Simulation summary

Q: What does r2SCAN give for MnNi2ZnN (space group P4/mmm)?
A: The unsigned quadrupole coupling constant (QCC) of Ni is 3.66 MHz, the highest nuclear quadrupole resonance frequency of nickel is 1.85 MHz, the electric field gradient (EFG) Vzz at zinc nuclei is 0.62 ×10²¹ V/m², the ηQ(Zn) is 0.00, the unsigned quadrupole coupling constant (QCC) of Zn is 1.83 MHz and the highest nuclear quadrupole resonance frequency of zinc is 0.549 MHz.

Q: What does r2SCAN+rVV10 give for Na2SrBiH (space group P4/mmm)?
A: The unsigned quadrupole coupling constant (QCC) of Sr is 28.4 MHz, the highest nuclear quadrupole resonance frequency of strontium is 4.74 MHz, the electric field gradient (EFG) Vzz at bismuth nuclei is 28.7 ×10²¹ V/m², the ηQ(Bi) is 0.00, the unsigned quadrupole coupling constant (QCC) of Bi is 293 MHz and the highest nuclear quadrupole resonance frequency of bismuth is 48.8 MHz.

Task: estimate the r2SCAN result for CdGaBO4 (space group I-4).
Answer: unsigned quadrupole coupling constant (QCC) of O 4.75 MHz and highest nuclear quadrupole resonance frequency of oxygen 1.28 MHz

Task: estimate the r2SCAN result for K2NaBO3 (space group C2).
Answer: unsigned quadrupole coupling constant (QCC) of B 2.55 MHz and highest nuclear quadrupole resonance frequency of boron 1.28 MHz

Q: What does r2SCAN give for NbMnB (space group P-62m)?
A: The unsigned quadrupole coupling constant (QCC) of Mn is 41.6 MHz and the highest nuclear quadrupole resonance frequency of manganese is 12.0 MHz.

Task: estimate the r2SCAN+rVV10 result for CsCeNiS3 (space group Cmcm).
Answer: unsigned quadrupole coupling constant (QCC) of Ni 55.4 MHz and highest nuclear quadrupole resonance frequency of nickel 31.0 MHz

Q: What does r2SCAN give for Rb3Ta3O6(BO3)2 (space group P-62m)?
A: The unsigned quadrupole coupling constant (QCC) of Ta is 870 MHz, the highest nuclear quadrupole resonance frequency of tantalum is 186 MHz, the electric field gradient (EFG) Vzz at boron nuclei is 2.36 ×10²¹ V/m², the ηQ(B) is 0.00, the unsigned quadrupole coupling constant (QCC) of B is 2.32 MHz and the highest nuclear quadrupole resonance frequency of boron is 1.16 MHz.

Q: What does r2SCAN give for SrCu2SiSe4 (space group I222)?
A: The unsigned quadrupole coupling constant (QCC) of Cu is 40.3 MHz, the highest nuclear quadrupole resonance frequency of copper is 20.3 MHz, the electric field gradient (EFG) Vzz at silicon nuclei is 0.28 ×10²¹ V/m², the ηQ(Si) is 0.17, the electric field gradient (EFG) Vzz at selenium nuclei is 23.5 ×10²¹ V/m² and the ηQ(Se) is 0.56.

Task: estimate the r2SCAN result for BaCu2Al9 (space group I41/amd).
Answer: unsigned quadrupole coupling constant (QCC) of Cu 1.81 MHz and highest nuclear quadrupole resonance frequency of copper 0.910 MHz

Task: estimate the r2SCAN result for Sr3Rh2O6 (space group R-3c).
Answer: unsigned quadrupole coupling constant (QCC) of O 5.54 MHz and highest nuclear quadrupole resonance frequency of oxygen 1.63 MHz

Task: estimate the r2SCAN result for CsCoIO6 (space group P312).
Answer: unsigned quadrupole coupling constant (QCC) of Co 139 MHz, highest nuclear quadrupole resonance frequency of cobalt 29.5 MHz, electric field gradient (EFG) Vzz at iodine nuclei 5.20 ×10²¹ V/m², ηQ(I) 0.39, unsigned quadrupole coupling constant (QCC) of I 86.6 MHz and highest nuclear quadrupole resonance frequency of iodine 25.2 MHz

Q: What does r2SCAN give for NiPt4CuGa2 (space group P4/mmm)?
A: The unsigned quadrupole coupling constant (QCC) of Cu is 4.74 MHz and the highest nuclear quadrupole resonance frequency of copper is 2.37 MHz.